Simulation summary

monoclinic LiCaGaN2 (P21/c) was studied in r2SCAN meta-GGA, where its electron density of states mass equals 0.30 m_e, its effective density of conduction states at 300 K equals 4e+18 per cm³, its distance to the next conduction band equals 0.30 eV, its hole mass equals 1.1 m_e, its hole density of states mass equals 1.6 m_e and its effective density of valence states at 300 K equals 5.3e+19 per cm³.

Within HSE06 hybrid DFT, rhombohedral HfZr3S8 (R-3m) is found to have a calculated layer band gap of 2.00 eV.

monoclinic CuBr2 (copper(II) bromide) (C2/m) was studied in r2SCAN+rVV10, where its net moment equals 0.0 μB/atom.

trigonal Sc3Pd2Pt (P-3m1) was studied in r2SCAN meta-GGA, where its nearest neighbours (Sc–Pt) equals 2.83 Å and its nearest neighbours (Sc–Pd) equals 2.84 Å.

tetragonal Ti6MoFe (I4/mmm) was studied in PET-OMat-S (machine-learned potential), where its energy of formation equals -0.1 eV/atom.

Within HSE06 hybrid DFT, monoclinic Cu2MgSiSeS3 (Cm) is found to have a calculated least direct gap of 2.69 eV and a calculated band gap with spin-orbit coupling of 2.68 eV.

Heusler Ru2HfSn was studied in HSE06 hybrid DFT, where its calculated least direct gap equals 0.40 eV.

La2ZrAu3Al4 (P-4m2) was studied in r2SCAN meta-GGA, where its colour CIELAB (L*) equals 77, its colour CIELAB (a*) equals 3, its colour CIELAB (b*) equals 3 and its colour CIELAB (C*) equals 4.

rhombohedral Pb2CdSnS4 (R-3m) was studied in HSE06 hybrid DFT, where its calculated smallest direct gap equals 0.790 eV and its hole mass (harmonic mean over directions) equals 0.310 m_e.

The (10-1) surface of SrAg2SnSe2S2 (C2) (ending in SeS over Ag) was studied in r2SCAN+rVV10, where its tensile surface stress averaged over directions equals 1.0 N/m.

Within r2SCAN meta-GGA, TiCr2Mn (F-43m) is found to have a bulk modulus of 97 GPa.

Within r2SCAN+rVV10, monoclinic Pa2ICl8 (C2/m) is found to have a hole mass (at 4° from c) of 9.7 m_e and a hole mass (at 4° from the normal to the bc plane) of 36 m_e.